## IrLi3Na2O6 (C2/m)
HSE06 results
sizes of the largest moments within atomic spheres (Ir): 0.83 μB
sizes of the largest moments within atomic spheres (O): 0.19 μB

## perovskite KVF3 (Pm-3m)
r2SCAN+U results
bulk modulus: 75 GPa

## Hf2NiAu3Al2 (P3m1)
r²SCAN results
states at the Fermi level: 0.40 per eV per atom

## MoRb2O2F4 (Cmc21)
r²SCAN results
mean electron mass: 44.00 electron masses

## Sc2YS3 (P-3m1)
r²SCAN results
elastic constant (C11): 173 GPa
elastic constant (C12): 55.0 GPa
elastic constant (C13): 82.2 GPa
elastic constant (C33): 148 GPa
elastic constant (C44): 83.7 GPa
elastic constant (C14): 34.0 GPa

## Au5Rb (0001) (P6/mmm), terminated by half a layer of RbAu2 over 3 Au
r²SCAN results
work function: 3.5 eV

## Bi2ZnCaSr (Cmc21), calculated at 600 K
r2SCAN+rVV10 results
lattice thermal conductivity: 0.70 W/(m K)
isotopically pure lattice thermal conductivity: 0.70 W/(m K)
lattice thermal conductivity in 100 nm grains: 0.59 W/(m K)
lattice thermal diffusivity: 0.52 mm²/s
isochoric heat capacity: 1.34 MJ/(m³ K)
heat capacity weighted anharmonic linewidth percent of frequency: 5.5

## PaRb2F7 (C2/c)
HSE06 results
electronic permittivity: 2.30
refractive index: 1.52
birefringence: 0.012
reflectance below the gap: 0.042
electronic polarisability: 12.0 Å³ per formula unit

## iridium dioxide, (100)-oriented film, slab thickness of about 9 Å
PBEsol results
lattice constant a: 3.165 Å
lattice constant b: 4.485 Å
mean distance to the nearest neighbour: 1.947 Å
height between the outermost atoms: 8.643 Å

## PdNiTa (110) (P4/nmm), treated as non-magnetic
r²SCAN results
work function: 4.7 eV

## CaTl2Te2 (R-3m)
r2SCAN+rVV10 results
volume: 34 Å³ per atom

## In6NiMgBa2 (R-3m)
r²SCAN results
states at the Fermi level: 0.40 per eV per atom

## SnAu2Sb (P4/mmm)
r²SCAN results
root-mean-square Fermi velocity: 13.38 10⁵ m/s
plasma frequency along a: 9.52 eV
plasma frequency along b: 9.52 eV
plasma frequency along c: 9.12 eV

## NaSi6 (Cmcm)
r²SCAN results
remark: metallic, and in good metals electrons carry most of the heat
bulk over shear modulus: 2.08
longitudinal sound speed: 7.51 km/s
transverse sound speed: 4.06 km/s
mean sound speed: 4.53 km/s
Debye temperature: 506 K
minimum lattice thermal conductivity: 1.2 W/(m K)

## KRb2Cs3I6 (C2/m)
HSE06 results
calculated least direct gap: 4.93 eV
calculated band gap with spin-orbit coupling: 4.60 eV
calculated least direct gap with spin-orbit coupling: 4.60 eV

## Zn5Ag7Ba (Imm2)
r²SCAN results
mean Bader charge (Ba): 1.23 e
mean Bader charge (Ag): -0.23 e
mean Bader charge (Zn): 0.07 e